Bi3In3S8 in R-3m, holes; r²SCAN with spin–orbit coupling (remark: The undoped crystal's own electrons and holes change the coefficient by 10 μV/K or more up to 10²¹ per cm³ at 300 K, up to 10²¹ at 600 K and up to 10²¹ at 900 K, and the second set's often at heavier doping and lower temperature too. Those values, of which some even have their sign reversed, hang on the overlap, and on giving electrons and holes the same relaxation time. r2SCAN can close a real gap. HSE06 gives these bands no gap); Seebeck coefficient α for a doping density of 1e+18/cm³ at 900 K: -6 uV/K; Seebeck coefficient α for a doping density of 1e+19/cm³ at 900 K: -6 uV/K; Seebeck coefficient α for a doping density of 1e+20/cm³ at 900 K: -6 uV/K; Seebeck coefficient α for a doping density of 1e+21/cm³ at 900 K: -12 uV/K
AgBiZrS4 in Imma, holes; r²SCAN with spin–orbit coupling (remark: The undoped crystal's own electrons and holes change the coefficient by 10 μV/K or more up to 10¹⁸ per cm³ at 900 K, and the second set's often at heavier doping and lower temperature too. Those values hang on the gap, and on giving electrons and holes the same relaxation time. r2SCAN usually makes a gap too narrow. HSE06 gives these bands a gap of 1.32 eV); Seebeck coefficient α for a doping density of 1e+18/cm³ at 900 K: 491 uV/K; Seebeck coefficient α for a doping density of 1e+19/cm³ at 900 K: 460 uV/K; Seebeck coefficient α for a doping density of 1e+20/cm³ at 900 K: 268 uV/K; Seebeck coefficient α for a doping density of 1e+21/cm³ at 900 K: 91 uV/K
Ba4Bi2O in I4/mmm, electrons; r²SCAN with spin–orbit coupling (remark: The undoped crystal's own electrons and holes change the coefficient by 10 μV/K or more up to 10¹⁸ per cm³ at 600 K and up to 10¹⁹ at 900 K, and the second set's often at heavier doping and lower temperature too. Those values hang on the gap, and on giving electrons and holes the same relaxation time. r2SCAN usually makes a gap too narrow. HSE06 gives these bands a gap of 0.48 eV); Seebeck coefficient α for a doping density of 1e+18/cm³ at 900 K: -49 uV/K; Seebeck coefficient α for a doping density of 1e+19/cm³ at 900 K: -236 uV/K; Seebeck coefficient α for a doping density of 1e+20/cm³ at 900 K: -145 uV/K; Seebeck coefficient α for a doping density of 1e+21/cm³ at 900 K: -92 uV/K
Ba₆TeSe₃S₂ in C2/m, CB electrons; r²SCAN with spin–orbit coupling; Seebeck coefficient α for a doping density of 1e+18/cm³ at 900 K: -640 uV/K; Seebeck coefficient α for a doping density of 1e+19/cm³ at 900 K: -442 uV/K; Seebeck coefficient α for a doping density of 1e+20/cm³ at 900 K: -248 uV/K; Seebeck coefficient α for a doping density of 1e+21/cm³ at 900 K: -86 uV/K
beta-Na2S2 in P63/mmc, electrons; r²SCAN with spin–orbit coupling; Seebeck coefficient α for a doping density of 1e+18/cm³ at 900 K: -578 uV/K; Seebeck coefficient α for a doping density of 1e+19/cm³ at 900 K: -381 uV/K; Seebeck coefficient α for a doping density of 1e+20/cm³ at 900 K: -197 uV/K
Ca3P6O6N8 in P-3, electrons; HSE06 with spin–orbit coupling; Seebeck coefficient α for a doping density of 1e+18/cm³ at 900 K: -641 uV/K; Seebeck coefficient α for a doping density of 1e+19/cm³ at 900 K: -443 uV/K; Seebeck coefficient α for a doping density of 1e+20/cm³ at 900 K: -255 uV/K; Seebeck coefficient α for a doping density of 1e+21/cm³ at 900 K: -107 uV/K
CaZnTi₂O₆ in C2/c, p-type carriers; r²SCAN with spin–orbit coupling; Seebeck coefficient α for a doping density of 1e+18/cm³ at 900 K: 809 uV/K; Seebeck coefficient α for a doping density of 1e+19/cm³ at 900 K: 610 uV/K; Seebeck coefficient α for a doping density of 1e+20/cm³ at 900 K: 413 uV/K; Seebeck coefficient α for a doping density of 1e+21/cm³ at 900 K: 219 uV/K
Bi2Te2O7 in C2/m, electrons; r²SCAN with spin–orbit coupling; Seebeck coefficient α for a doping density of 1e+18/cm³ at 900 K: -759 uV/K; Seebeck coefficient α for a doping density of 1e+19/cm³ at 900 K: -561 uV/K; Seebeck coefficient α for a doping density of 1e+20/cm³ at 900 K: -364 uV/K; Seebeck coefficient α for a doping density of 1e+21/cm³ at 900 K: -173 uV/K
Ca₂Hf₃O₈ in C2/m, CB electrons; HSE06 with spin–orbit coupling; Seebeck coefficient α for a doping density of 1e+18/cm³ at 900 K: -675 uV/K; Seebeck coefficient α for a doping density of 1e+19/cm³ at 900 K: -477 uV/K; Seebeck coefficient α for a doping density of 1e+20/cm³ at 900 K: -285 uV/K; Seebeck coefficient α for a doping density of 1e+21/cm³ at 900 K: -133 uV/K
lead zirconium oxide (PbZrO₃) in R3̄c, p-type carriers; r²SCAN with spin–orbit coupling; Seebeck coefficient α for a doping density of 1e+18/cm³ at 900 K: 728 uV/K; Seebeck coefficient α for a doping density of 1e+19/cm³ at 900 K: 530 uV/K; Seebeck coefficient α for a doping density of 1e+20/cm³ at 900 K: 334 uV/K; Seebeck coefficient α for a doping density of 1e+21/cm³ at 900 K: 155 uV/K
ordered ZnSnSb₀.₅As₁.₅ in C2, CB electrons; HSE06 with spin–orbit coupling; Seebeck coefficient α for a doping density of 1e+18/cm³ at 900 K: -274 uV/K; Seebeck coefficient α for a doping density of 1e+19/cm³ at 900 K: -191 uV/K; Seebeck coefficient α for a doping density of 1e+20/cm³ at 900 K: -142 uV/K
BaTaSe₃ in P6₃/mmc, p-type carriers; r²SCAN with spin–orbit coupling (remark: The undoped crystal's own electrons and holes change the coefficient by 10 μV/K or more up to 10²¹ per cm³ at 300 K, up to 10²¹ at 600 K and up to 10²¹ at 900 K, and the second set's often at heavier doping and lower temperature too. Those values, of which some even have their sign reversed, hang on the overlap, and on giving electrons and holes the same relaxation time. r2SCAN can close a real gap); Seebeck coefficient α for a doping density of 1e+18/cm³ at 900 K: 3 uV/K; Seebeck coefficient α for a doping density of 1e+19/cm³ at 900 K: 3 uV/K; Seebeck coefficient α for a doping density of 1e+20/cm³ at 900 K: 3 uV/K; Seebeck coefficient α for a doping density of 1e+21/cm³ at 900 K: -4 uV/K
InSb₂Se in C2/m, CB electrons; HSE06 with spin–orbit coupling; Seebeck coefficient α for a doping density of 1e+18/cm³ at 900 K: 25 uV/K; Seebeck coefficient α for a doping density of 1e+19/cm³ at 900 K: -24 uV/K; Seebeck coefficient α for a doping density of 1e+20/cm³ at 900 K: -191 uV/K; Seebeck coefficient α for a doping density of 1e+21/cm³ at 900 K: -95 uV/K
NaBa2ReO6 in Fm-3m, electrons; HSE06 with spin–orbit coupling; Seebeck coefficient α for a doping density of 1e+18/cm³ at 900 K: -736 uV/K; Seebeck coefficient α for a doping density of 1e+19/cm³ at 900 K: -537 uV/K; Seebeck coefficient α for a doping density of 1e+20/cm³ at 900 K: -340 uV/K; Seebeck coefficient α for a doping density of 1e+21/cm³ at 900 K: -149 uV/K
Sr4CaS5 in I4/mmm, electrons; HSE06 with spin–orbit coupling; Seebeck coefficient α for a doping density of 1e+18/cm³ at 900 K: -629 uV/K; Seebeck coefficient α for a doping density of 1e+19/cm³ at 900 K: -431 uV/K; Seebeck coefficient α for a doping density of 1e+20/cm³ at 900 K: -238 uV/K; Seebeck coefficient α for a doping density of 1e+21/cm³ at 900 K: -81 uV/K
Sr₄(CN₂)N₂ in Pnma, p-type carriers; r²SCAN with spin–orbit coupling (remark: The undoped crystal's own electrons and holes change the coefficient by 10 μV/K or more up to 10¹⁸ per cm³ at 900 K, and the second set's often at heavier doping and lower temperature too. Those values hang on the gap, and on giving electrons and holes the same relaxation time. r2SCAN usually makes a gap too narrow; The holes are so heavy that they may hop rather than move in bands, which the calculation assumes); Seebeck coefficient α for a doping density of 1e+18/cm³ at 900 K: 797 uV/K; Seebeck coefficient α for a doping density of 1e+19/cm³ at 900 K: 618 uV/K; Seebeck coefficient α for a doping density of 1e+20/cm³ at 900 K: 420 uV/K; Seebeck coefficient α for a doping density of 1e+21/cm³ at 900 K: 226 uV/K